Computed values

| Crystal | Space group | Method | Result |
|---|---|---|---|
| hexagonal GaZr4N3 | P6_3/mmc | DFT-r2SCAN | states at the Fermi level 0.24 per eV per atom |
| orthorhombic Ga2Se2S | Imm2 | r²SCAN+rVV10 | mean phonon frequency (Ga) 178 cm-1; mean phonon frequency (Se) 157 cm-1; mean phonon frequency (S) 244 cm-1 |